Simulation summary

Task: estimate the TM result for BaAu3Cu2 (P6/mmm).
Answer: unit-cell volume 115.9 Å³, number of atoms in the cell 6 and volume per atom 19.31 Å³

Q: What does r2SCAN give for Ag5OF5 (C2/m)?
A: The volume of the unit cell (22 atoms) is 330.4 Å³.

Q: What does r2SCAN give for SnGe2SiO8 (P2/m)?
A: The unit-cell volume is 114.9 Å³ and the number of formula units Z is 1.

Q: What does LDA give for SnSiGeO6 (P2)?
A: The unit cell volume (9 atoms) is 152.3 Å³.

Q: What does LDA give for CrRh (P4/mmm)?
A: The cell volume is 24.27 Å³ and the number of atoms in the cell is 2.

Q: What does mBEEF give for Hf3Zr3AgSb2 (P-62m)?
A: The unit-cell volume (9 atoms) is 192.2 Å³ and the volume per atom is 21.35 Å³.

Q: What does r2SCAN give for Rb3LuBr4Cl2 (P-1)?
A: The volume of the conventional unit cell is 377.1 Å³, the number of atoms in the cell is 10 and the volume per atom is 37.71 Å³.

Task: estimate the rigid-ion Morse (force field) result for ordered Mg0.5Zn0.5O (P3m1).
Answer: conventional cell volume 47.37 Å³ and number of atoms in the cell 4

Task: estimate the r2SCAN result for CaZnAl (Imma).
Answer: unit cell volume 242.7 Å³, number of formula units Z 4 and volume per atom 20.23 Å³

Q: What does PBEsol give for NbTiO4 (Cmmm)?
A: The unit-cell volume (12 atoms) is 132.2 Å³.

Q: What does PBEsol give for HgNb2 (P63/mmc)?
A: The volume of the unit cell (Z = 2) is 109.2 Å³.

Q: What does LDA give for Sc5AsTe4 (Immm)?
A: The unit-cell volume (Z = 2) is 458.8 Å³.

Task: estimate the PBEsol result for VHg (R-3m) (remark: not the ground state).
Answer: volume of the conventional unit cell (hexagonal axes) 101.3 Å³ and number of formula units Z 3

Q: What does r2SCAN give for Ca5Pb3 (P63/mcm)?
A: The unit cell volume is 530.4 Å³ and the number of formula units Z is 2.

Task: estimate the r2SCAN result for Ba2H3I (P-3m1).
Answer: volume of the unit cell 142.3 Å³, number of atoms in the cell 6 and volume per atom 23.71 Å³

Q: What does r2SCAN+rVV10 give for NiCrO3 (R-3)?
A: The unit-cell volume (hexagonal axes) is 279.0 Å³ and the number of formula units Z is 6.

Q: What does SevenNet-0 (machine-learned potential) give for IrRuNi2Cu4Al8 (Immm)?
A: The volume of the unit cell (Z = 2) is 419.2 Å³.

Task: estimate the PBEsol result for ZrGe2S2O4 (P1).
Answer: cell volume V (9 atoms) 155.3 Å³

Task: estimate the r2SCAN result for Al2VO4(OH)3 (C2/m).
Answer: unit-cell volume (Z = 4) 549.1 Å³ and volume per atom 10.56 Å³

Task: estimate the r2SCAN+rVV10 result for NbNiRhAl3 (I4/mmm).
Answer: cell volume (Z = 4) 332.4 Å³ and volume per atom 13.85 Å³

Task: estimate the HSE06 result for CuAg2InP2O8 (C2/m).
Answer: volume of the conventional unit cell 347.1 Å³ and number of formula units Z 2

Q: What does PET-OMat-S (machine-learned potential) give for Al2CTe (R3m)?
A: The unit cell volume (hexagonal axes, 12 atoms) is 233.3 Å³ and the volume per atom is 19.44 Å³.

Q: What does PBEsol give for PdPtSiGe (Pmc21)?
A: The unit-cell volume is 122.9 Å³ and the number of formula units Z is 2.

Task: estimate the r2SCAN result for Zr3RhN (Cmcm).
Answer: volume of the conventional unit cell 337.1 Å³ and number of formula units Z 4